## DyCu₄Ag [F-43m]
DFT (r2SCAN) results
bulk modulus B: 122 GPa

## CeUN₂H [P4/nmm]
DFT (r2SCAN) results
modulus of the Ce atomic spin moment with SO coupling: 0.74 μB
modulus of the U atomic spin moment with SO coupling: 1.17 μB
total spin magnetization with SOC: 2.58 μB per formula unit

## SrGdCuSe₂S [Cmcm]
DFT (r2SCAN) results
E_above_hull: 0.0 meV per atom
cohesive energy of the solid: 4.79 eV per atom
mass density: 5.84 g/cc

## K₃U₄O₁₂ [R-3m]
r2SCAN+U results
E_above_hull: 23 meV per atom
mass density: 6.72 g/cc

## Rh₂TiAl [Fm-3m]
DFT (r2SCAN) results
volume-specific absorption cross-section σ_abs/V of a small sphere in H₂O (400–700 nm): 7.5 μm²/μm³
volume-specific absorption cross-section σ_abs/V of a small sphere in H₂O (700–1350 nm): 6.2 μm²/μm³

## Ba₃ScHf₂O₉ [P-3m1]
DFT (r2SCAN) results
total spin magnetization with SOC: 0.99 μB per formula unit

## AgCO3 [C2/c]
DFT (r2SCAN) results
remark: without LO-TO splitting
highest phonon wavenumber at q = 0 (without LO–TO splitting): 1444 cm-1

## Cs₂MgI₃Br [Immm]
r2SCAN+rVV10 results
Bader volume averaged over Cs sites: 39.9 Å³
Bader volume averaged over Mg sites: 6.4 Å³
Bader volume averaged over I sites: 53.8 Å³
Bader volume averaged over Br sites: 38.5 Å³

## Hf₃B [P4₂/n]
DFT (r2SCAN) results
net magnetization: 0.00 Bohr magnetons per atom

## Ag₂CdSnSe₃S [Cm], vanadium replacing Sn, under the most favorable growth conditions for the defect
r2SCAN+rVV10 with HSE06 band edges results
defect formation enthalpy with the Fermi energy at midgap: 1.38 eV

## BiHfTaO₆ [P-31c]
DFT (r2SCAN) results
V_zz(Bi): -4.21 ×10²¹ V/m²
asymmetry parameter of the electric field gradient at Bi: 0.00
Bi NQCC (absolute value): 42.9 MHz
highest Bi NQR frequency: 7.16 MHz
V_zz(Hf): 9.69 ×10²¹ V/m²
asymmetry parameter of the electric field gradient at Hf: 0.00

## CrRh₆Zn₅ [Cmmm]
DFT (r2SCAN) results
remark: metallic, and in good metals electrons carry most of the heat
K/G: 2.35
P-wave velocity V_P: 5.47 km s⁻¹
speed of sound (transverse waves): 2.85 km s⁻¹
mean sound velocity v_m: 3.19 km s⁻¹
Debye temperature: 401 K
κ_min: 1.1 W/m·K

## cubic pyrochlore Y₂Ge₂O₇, Ge_Y defect, under the most favorable growth conditions for the defect
r2SCAN with HSE06 band edges results
charge-state +1 formation energy (E_F at the VB maximum): -1.83 eV
charge-state 0 formation energy (E_F at the VB maximum): 1.86 eV
charge-state -1 formation energy (E_F at the VB maximum): 4.93 eV

## wurtzite-derived Mg₂PN₃, N 1s photoelectron line, reference: TiN, in space group 225
DFT (r2SCAN) results
electron binding energy with the valence band edge E_v taken as zero: 395.96 eV
ΔBE: -1.21 eV
initial-state component of the XPS chemical shift: -2.87 eV
final-state contribution to the core-level shift: 1.66 eV

## C₁₆H₁₄Cl₂N₂O₂ [P2₁/c]
r2SCAN+rVV10 results
E_f: -0.18 eV per atom

## ScRh₃B₂ [P6/mmm]
DFT (r2SCAN) results
E_f: -0.71 eV per atom